{"compound": "C14H14Cl2N2OZn", "space_group": "#2", "method": "r2SCAN+rVV10", "energy above hull [meV/atom]": 194, "cohesive energy [eV/atom]": 4.84, "density [g/cm³]": 1.69}
{"compound": "BaGa12O19", "space_group": "#186", "method": "HSE06", "calculated band gap [eV]": 4.09}
{"compound": "SrCa2P2", "space_group": "#164", "method": "HSE06", "calculated least direct gap [eV]": 2.74, "calculated band gap with spin-orbit coupling [eV]": 2.33, "density [g/cm³]": 2.66, "energy above competing phases [meV/atom]": -37}
{"compound": "Ba3SrI4Br4", "space_group": "#6", "method": "PBEsol", "volume [Å³/atom]": 34.8}
{"compound": "NdScGe", "space_group": "#139", "method": "r²SCAN", "electrons per atom (filled shells, Ge 4p)": 3.3, "band centre from the Fermi level (filled shells, Ge 4p) [eV]": -2.05}
{"compound": "RhCuGa2", "space_group": "P4222", "system": "(001) surface", "method": "r2SCAN+rVV10", "surface energy [J/m2]": 1.62}
{"compound": "PdP2O6", "space_group": "Pmna", "system": "+3% uniaxial strain along [100], other dimensions held", "method": "r2SCANh", "calculated band gap [eV]": 3.16}
{"compound": "Dy2AuAl6Si4", "space_group": "#166", "method": "r²SCAN", "plasma frequency [eV]": 4.13, "rms Fermi velocity [×10⁵ m/s]": 7.77, "resistivity times mean free path [×10⁻¹⁶ Ω m²]": 23.3, "lowest plasma frequency [eV]": 1.29, "highest plasma frequency [eV]": 4.98, "resistivity times mean free path along best axis [×10⁻¹⁶ Ω m²]": 16.1}
{"compound": "Lu2RuP", "space_group": "Amm2", "system": "on the lattice of La2RuP", "method": "LDA", "density of states within about 0.2 eV of the Fermi level [states/eV per atom]": 0.572, "mean Fermi velocity [10⁵ m/s]": 3.396}
{"compound": "Cu2HgGeS2Te2", "space_group": "Fmm2", "system": "-0.8% biaxial strain in the (010) plane", "method": "r²SCAN", "lattice constant a [Å]": 8.219, "lattice constant b [Å]": 8.376, "lattice constant c [Å]": 11.11, "density [g/cm³]": 6.248, "mean distance to the nearest neighbour [Å]": 2.414, "shortest distance from Cu to its first shell of neighbours [Å]": 2.323}
{"compound": "AgAl7", "space_group": "#225", "method": "r²SCAN", "energy of formation [eV/atom]": 0.03}
{"compound": "Li2Fe2TiO5", "space_group": "#1", "method": "r2SCAN+U", "electron mass (along [1−10]) [m_e]": 2.1}
{"compound": "V6Au", "space_group": "R-3", "method": "r²SCAN", "electrons per atom (filled shells, V 3d)": 4.0, "band centre from the Fermi level (filled shells, V 3d) [eV]": -1.49, "electrons per atom (filled shells, Au 5d)": 9.5, "band centre from the Fermi level (filled shells, Au 5d) [eV]": -5.73}
{"compound": "6H-ZnSe", "method": "r²SCAN", "highest mode slope [cm-1/GPa]": 4.4, "highest mode Gruneisen parameter": 1.18, "least Gruneisen parameter of modes from 50 cm-1": -1.3, "bulk modulus [GPa]": 65, "measured": "ZnSe (zincblende, F-43m): bulk modulus 62 GPa (ultrasonic)"}
{"compound": "Cd2ZnS3", "space_group": "#44", "system": "Ni_Zn, growth conditions giving the lowest defect formation energy", "method": "r2SCAN with HSE06 band edges", "formation energy with Fermi level in mid gap [eV]": 0.43}
{"compound": "orthorhombic BaCO3", "space_group": "#62", "system": "gap: HSE06", "method": "the Bethe-Salpeter equation (on r2SCAN's bands)", "binding energy of the lowest singlet exciton by the Bethe-Salpeter equation [eV]": 2.005, "height of the first bright exciton above the lowest singlet [meV]": 1468, "separation of the lowest singlet from the first that isn't dark [meV]": 1301, "total oscillator strength of the first bright exciton [per nm³]": 0.42, "best-polarised oscillator strength of the first bright exciton [per nm³]": 1.3, "height of the lowest singlet exciton above the lowest triplet [meV]": 248.5}
{"compound": "CaCrRuP2", "space_group": "#119", "method": "r2SCAN + spin-orbit coupling", "magnetic anisotropy constant [MJ/m³]": 1.28, "magnetic anisotropy energy [meV per magnetic atom]": 0.64, "magnetic anisotropy field [T]": 8.3, "magnetic hardness parameter": 3.29, "bound on the energy product [kJ/m³]": 30, "spin magnetisation [T]": 0.39}
{"compound": "In0.1875Al0.8125As0.625P0.375/InxGa1−xP (x = 0.625) heterojunction, strained to GaAs (001)", "method": "HSE06 + spin-orbit coupling", "electron barrier from the first layer into the second [eV]": -0.133, "hole barrier from the first layer into the second [eV]": -0.134, "calculated first layer's gap [eV]": 2.012, "calculated second layer's gap [eV]": 1.745}
{"compound": "NiRhIn2", "space_group": "#123", "method": "r²SCAN", "field gradient Vzz (Ni) [×10²¹ V/m²]": -1.04, "field gradient's asymmetry (Ni)": 0.00, "quadrupole coupling size (Ni) [MHz]": 4.07, "highest NQR line (Ni) [MHz]": 2.03, "field gradient Vzz (Rh) [×10²¹ V/m²]": 1.95, "field gradient's asymmetry (Rh)": 0.00}
{"compound": "BaIn2GaSn", "space_group": "Imm2", "method": "r²SCAN", "mean Bader charge (Ba) [e]": 1.30, "mean Bader charge (In) [e]": -0.21, "mean Bader charge (Ga) [e]": -0.31, "mean Bader charge (Sn) [e]": -0.57}
{"compound": "CdPbS2", "space_group": "#123", "method": "SevenNet-0 (machine-learned potential)", "lowest optical phonon at the zone centre (negative if imaginary) [cm⁻¹]": -56.85}
{"compound": "KBiCuBr5", "space_group": "#15", "method": "r2SCAN+rVV10", "band centre from the valence band top (filled shells, Cu 3d) [eV]": -0.64, "electrons per atom (filled shells, Br 4p)": 5.5, "band centre from the valence band top (filled shells, Br 4p) [eV]": -3.10}
{"compound": "BaSr2AlO4F", "space_group": "#140", "system": "N_O", "method": "r2SCAN with HSE06 band edges", "transition level below conduction band (+3/+2) [eV]": 5.96, "transition level above valence band (+2/+1) [eV]": 1.15, "transition level below conduction band (+2/+1) [eV]": 4.97, "transition level above valence band (+1/0) [eV]": 1.21, "transition level below conduction band (+1/0) [eV]": 4.91}
{"compound": "half-Heusler ScPdSb", "space_group": "F-43m", "system": "interstitial H", "method": "DD-RSH-CAM", "transition level above valence band (0/-1) [eV]": 0.02, "transition level below conduction band (0/-1) [eV]": 0.29}
{"compound": "MnFeCoSn", "space_group": "#47", "system": "with the lattice vectors of MnCoRuSn", "method": "PBEsol", "lowest optical phonon at the zone centre (negative if imaginary) [cm⁻¹]": 75.70}
{"compound": "Na3Y2TiTe6", "space_group": "C2/m", "method": "HSE06", "calculated least direct gap [eV]": 1.82, "calculated band gap with spin-orbit coupling [eV]": 1.40}
{"compound": "Sc6PtSe2", "space_group": "P-62m", "system": "(10-10) surface, 12.9 Å film", "method": "HSE12s", "remark": "doubtful: it includes the strain energy of another functional's geometry", "surface energy [J/m2]": 0.66}
{"compound": "Li3Zr4F19", "space_group": "#2", "method": "r²SCAN", "elastic constant (C44) [GPa]": 36.2, "elastic constant (C55) [GPa]": 30.9, "elastic constant (C66) [GPa]": 26.2, "elastic constant (C14) [GPa]": -4.9, "elastic constant (C15) [GPa]": -2.0, "elastic constant (C16) [GPa]": 6.1}
{"compound": "AgAuF4", "space_group": "#140", "method": "GW (G0W0 from r2SCAN)", "calculated least direct gap [eV]": 3.01, "quasiparticle weight at valence top": 0.63, "quasiparticle weight at conduction bottom": 0.70, "calculated band gap with spin-orbit coupling [eV]": 2.92, "calculated least direct gap with spin-orbit coupling [eV]": 2.92}
{"compound": "Hf2TiIr2In3", "space_group": "#38", "system": "(031)-oriented surface, terminated by a half-occupied layer of In, with Ir beneath and, on the other side, terminated by a half-occupied layer of In, with In beneath", "method": "r²SCAN", "mean surface energy [J/m²]": 1.74, "mean tensile surface stress averaged over directions [N/m]": 2.2}
{"compound": "SrAu3Al2", "space_group": "#62", "system": "(101)-oriented surface, terminated by 2 Au, with Sr and 2 Al beneath", "method": "r²SCAN", "outer atoms move out from slab middle (Au) [Å]": -0.15}
{"compound": "ZnInGaO4", "space_group": "#160", "system": "Cr_Ga, growth conditions giving the lowest defect formation energy", "method": "r2SCAN with HSE06 band edges", "formation energy with Fermi level in mid gap [eV]": 0.57}